DFT results

rubidium indium bromide (RbInBr2) (#59)
functional: r2SCAN+rVV10 shifted to the HSE06 gap
index of refraction along a at a wavelength of 589 nm: 2.02
refractive index at 589 nm for light polarized along b: 2.16
refractive index along the c axis at 589 nm: 2.01

rubidium thallium manganese bromide (RbTlMnBr4) (#11)
functional: r2SCAN+U+rVV10 shifted to the HSE06 gap
refractive index at 589 nm for light polarized along b: 1.89
refractive index n for 589 nm light polarised nearly normal to the b–c plane: 1.91
refractive index n for 589 nm light polarised at 7° to the c axis: 1.95

rubidium platinum phosphide (Rb4PtP2) (#166)
functional: r2SCAN+rVV10 shifted to the HSE06 gap
ordinary-ray index of refraction at a wavelength of 589 nm: 2.05
refractive index along the c axis at 589 nm: 7.78

O6PdSe2 (#14)
functional: r2SCAN shifted to the HSE06 gap
refractive index at 589 nm for light polarized along b: 2.37
index of refraction at 589 nm almost perpendicular to the ab-plane: 2.37
refractive index at 589 nm in a direction 8° from the a axis: 2.56

lithium magnesium iridium oxide (Li3Mg2IrO6) (#12)
functional: r2SCAN shifted to the HSE06 gap
refractive index at 589 nm for light polarized along b: 0.12
index of refraction along a at a wavelength of 589 nm: 0.27
index of refraction at 589 nm for light polarized perpendicular to the ab-plane: 2.78

ilmenite-type MnNiO3
functional: r2SCAN+U shifted to the HSE06 gap
ordinary-ray index of refraction at a wavelength of 589 nm: 2.70
refractive index along the c axis at 589 nm: 2.64

potassium ruthenium oxide (K4RuO4) (#87)
functional: r2SCAN shifted to the HSE06 gap
ordinary-ray index of refraction at a wavelength of 589 nm: 2.17
refractive index along the c axis at 589 nm: 1.80

sodium dysprosium plutonium sulfide (Na4Dy3PuS8) (#166)
functional: r2SCAN shifted to the HSE06 gap
ordinary-ray index of refraction at a wavelength of 589 nm: 2.33
refractive index along the c axis at 589 nm: 2.14

AgN4Na3O12 (#155)
functional: r2SCAN shifted to the HSE06 gap
ordinary-ray index of refraction at a wavelength of 589 nm: 1.75
refractive index along the c axis at 589 nm: 1.41

sodium samarium thulium oxide (Na3SmTm2O6) (#12)
functional: r2SCAN shifted to the HSE06 gap
index of refraction at 589 nm for light polarized perpendicular to the ab-plane: 1.78
index of refraction along a at a wavelength of 589 nm: 1.88
refractive index at 589 nm for light polarized along b: 1.88

magnesium aluminum chromium sulfide (Mg2Al3CrS8) (#166)
functional: r2SCAN shifted to the HSE06 gap
ordinary-ray index of refraction at a wavelength of 589 nm: 2.41
refractive index along the c axis at 589 nm: 2.50

C20H15OPS2 (#2)
functional: r2SCAN+rVV10 shifted to the HSE06 gap
RI at 589 nm (vibration direction 32° from b): 1.80
refractive index at 589 nm in a direction 18° from the a axis: 2.04
refractive index n for 589 nm light polarised at 33° to the c axis: 2.18

MnCr2O4 (Pnma)
functional: r2SCAN+U shifted to the HSE06 gap
index of refraction along a at a wavelength of 589 nm: 2.23
refractive index at 589 nm for light polarized along b: 2.29
refractive index along the c axis at 589 nm: 2.26

C8H8Br2 (P21/c)
functional: r2SCAN+rVV10 shifted to the HSE06 gap
refractive index n for 589 nm light polarised at 17° to the c axis: 1.81
refractive index at 589 nm for light polarized along b: 1.89
refractive index at 589 nm in a direction 57° from the a axis: 1.91

cesium erbium silver telluride (CsEr2Ag3Te5) (#63)
functional: r2SCAN+rVV10 shifted to the HSE06 gap
index of refraction along a at a wavelength of 589 nm: 3.42
refractive index at 589 nm for light polarized along b: 3.37
refractive index along the c axis at 589 nm: 3.58

CErN2NdO2 (#156)
functional: r2SCAN shifted to the HSE06 gap
ordinary-ray index of refraction at a wavelength of 589 nm: 1.88
refractive index along the c axis at 589 nm: 2.22

Tl2MgPu3O12 (C2/m)
functional: r2SCAN shifted to the HSE06 gap
refractive index at 589 nm in a direction 13° from the a axis: 2.19
refractive index at 589 nm for light polarized along b: 2.42
refractive index n for 589 nm light polarised at 43° to the c axis: 2.48

K2Zn(NH2)4 (potassium amidozincate) (#2)
functional: r2SCAN shifted to the HSE06 gap
refractive index at 589 nm in a direction 34° from the a axis: 1.61
refractive index n for 589 nm light polarised at 30° to the c axis: 1.63
refractive index at 589 nm nearly normal to the ac plane: 1.68

O8Te2Tl2U (#2)
functional: r2SCAN shifted to the HSE06 gap
RI at 589 nm (vibration direction 26° from b): 2.03
refractive index at 589 nm in a direction 45° from the a axis: 2.11
refractive index n for 589 nm light polarised at 24° to the c axis: 2.18

rubidium calcium hydride (Rb2CaH4) (#139)
functional: r2SCAN shifted to the HSE06 gap
ordinary-ray index of refraction at a wavelength of 589 nm: 1.69
refractive index along the c axis at 589 nm: 1.68

C2H8Co2O8P2 (#14)
functional: r2SCAN+rVV10 shifted to the HSE06 gap
refractive index along the c axis at 589 nm: 1.61
RI (589 nm, ⊥ bc plane): 1.64
refractive index at 589 nm for light polarized along b: 1.64

silver palladium rhodium oxide (AgPdRhO4) (#74)
functional: r2SCAN shifted to the HSE06 gap
index of refraction along a at a wavelength of 589 nm: 3.68
refractive index at 589 nm for light polarized along b: 3.80
refractive index along the c axis at 589 nm: 4.85

RbGeH3 (germylrubidium) (#11)
functional: r2SCAN shifted to the HSE06 gap
refractive index n for 589 nm light polarised at 38° to the c axis: 1.94
refractive index at 589 nm for light polarized along b: 1.96
refractive index at 589 nm in a direction 18° from the a axis: 1.98

Tl2AgTaS4 (P21/c)
functional: r2SCAN+rVV10 shifted to the HSE06 gap
RI (589 nm, ⊥ bc plane): 2.81
refractive index at 589 nm for light polarized along b: 2.84
refractive index along the c axis at 589 nm: 2.92